Computed values

At the r2SCAN+rVV10 level, PaAgRbTe₃ (P2₁/m) shows a cell volume V of 429.4 Å³, a number of formula units Z of 2 and a volume per atom of 35.78 Å³.
According to PBEsol, CrSr₂BaF₈ (P1̄) has a cell volume V of 196.0 Å³ and a number of atoms in the cell of 12.
According to PET-MAD-S 1.6 (machine-learned potential), AlB3PSb3 (Pm) (remark: doubtful: it relaxed to a cell whose proportions differ from the given one's by over 8%) has a cell volume V of 150.7 Å³ and a number of formula units Z of 1.
According to r2SCAN, TiCl (Fm3̄m) has a cell volume V (Z = 4) of 145.4 Å³ and a volume per atom of 18.18 Å³.
According to r2SCAN, LuNiIrB (P3212) has a cell volume V (Z = 3) of 167.8 Å³.
At the r2SCAN level, CdPbF₄ (P4/mmm) shows a cell volume V (Z = 1) of 90.00 Å³ and a volume per atom of 15.00 Å³.
According to HSE06, Ga₃AlSe₄TeS (Pm) has a cell volume V of 569.5 Å³ and a number of atoms in the cell of 20.
According to r2SCAN, TaGd₂O₅ (P4₂/m) has a cell volume V (32 atoms) of 452.2 Å³.
According to r2SCAN, LiNaKP₇ (P2₁2₁2₁) has a cell volume V of 975.6 Å³, a number of atoms in the cell of 40 and a volume per atom of 24.39 Å³.
At the r2SCAN+U level, MnKO₂ (C2/m) shows a cell volume V of 104.8 Å³ and a number of atoms in the cell of 8.
At the r2SCAN level, MoLa₃O₆ (P1̄) shows a cell volume V of 335.8 Å³, a number of atoms in the cell of 20 and a volume per atom of 16.79 Å³.
According to HSE06, AgPt₂V (P4/mmm) has a cell volume V (4 atoms) of 60.10 Å³.